DFT results

* sodium chloride (NaCl), (001) slab, thickness t = 11.2 Å: DFT (r2SCAN) mean distance to the nearest neighbour 2.775 Å, distance between the film's outermost nuclei 8.494 Å, shortest distance between two atoms 2.756 Å
* lithium sodium tantalum sulfide Li₂NaTaS₄ (P4̄2m, no. 111), under biaxial strain of +4.5% in the (001) plane, other dimensions fixed: DFT (r2SCAN) mean distance to the nearest neighbour 2.433 Å, shortest distance from Li to its first shell of neighbours 2.603 Å, longest distance from Li to its first shell of neighbours 2.603 Å
* ordered ReS₀.₅Se₀.₅Te (P3m1, no. 156), at the lattice parameters of W₂SSeTe₂: r2SCAN+rVV10 mean distance to the nearest neighbour 2.567 Å, mean distance from the Re site to its 6 nearest neighbours 2.579 Å
* tantalum titanium carbide TaTiC (Pmmn, no. 59), at the lattice parameters of ZrTiC: DFT (r2SCAN) mean distance to the nearest neighbour 2.165 Å, mean distance from the Ta site to its 2 nearest neighbours 2.206 Å
* manganese tin antimonide Mn₄SnSb₃ (P6̄m2, no. 187), up-up-down spin configuration: DFT-PBEsol mean distance to the nearest neighbour 2.666 Å
* Sc2Co3Ir3B4 (P6/mmm), +3.38% shear strain between [1-100] and [0001]: DFT (r2SCAN) mean distance to the nearest neighbour 2.191 Å, shortest distance from B to its first shell of neighbours 1.995 Å, longest distance from B to its first shell of neighbours 2.225 Å
* LaAgPb2Al (I-4m2), on the lattice of LaAgGa2Al: DFT (r2SCAN) mean distance to the nearest neighbour 2.734 Å, mean distance from the Pb site to its 5 nearest neighbours 2.599 Å
* ordered Ta₀.₅Nb₀.₅Ni (P4/mmm, no. 123), at the lattice parameters of TaNbRu₂: DFT-PBEsol mean distance to the nearest neighbour 2.686 Å, mean distance from the Ni site to its 13 nearest neighbours 2.852 Å